Computed values

At the r²SCAN+rVV10 level, BiCu2InSe4 (space group I-42m) shows a largest phonon frequency in the Brillouin zone of 226 cm-1, a highest zone-center longitudinal optical phonon frequency of 213 cm-1, a phonon band center of 122 cm-1, a Θ$_{D}$ from the first moment of the phonon DOS of 233 K, a largest gap in the phonon spectrum of 8 cm-1 and a zero-point energy correction of 22.6 meV atom⁻¹. According to HSE06, AlKSiO$_{4}$ (space group I-4) has a lowest optical-branch frequency at the BZ center (negative for an imaginary mode) of 78.02 cm-1. At the r²SCAN level, Mg4In4Sn (space group I4/mmm) shows a perceptual lightness L* of 94, a CIELAB a* of 0.00, a CIE b* of -1 and a metric chroma C*$_{ab}$ of 1. According to HSE06, Ba$_2$ThO$_4$ (space group Pbam) has a calculated lowest direct bandgap of 4.69 eV. According to HSE06, a (010) slab of RhMnP (space group Pnma) (slab thickness = 3.6 Å) has an E$_{vac}$ − E$_{F}$ of 4.28 eV. At the HSE06 level, Se on Cd's site in Cd4SeS3 (space group R3m) (site 3a at 0 0 0.5) (remark: further charges may be stable) shows a double donor level (2+/+) above E$_{v}$ of 0.02 eV, a double donor level (2+/+) below E$_{c}$ of 1.69 eV, a donor level (+/0) above E$_{v}$ of 0.35 eV, a donor level (+/0) below E$_{c}$ of 1.37 eV, an acceptor level (0/-) above E$_{v}$ of 1.70 eV and an acceptor level (0/-) below E$_{c}$ of 0.01 eV. According to r²SCAN+U, WAc$_{2}$LiO$_{6}$ (space group P2$_{1}$/c) has a spacing between the uppermost valence band and the next one of like spin of 2.32 eV. According to r²SCAN, Ga$_{2}$Y$_{5}$ (space group C2/c) has a modulus of rigidity (G) of 30.1 GPa, an E of 76.0 GPa, a Poisson's ratio ν of 0.26, a crystal density of 4.86 g cm⁻³, a bulk modulus under hydrostatic loading of 52.8 GPa and a Ranganathan–Ostoja-Starzewski anisotropy index of 0.49.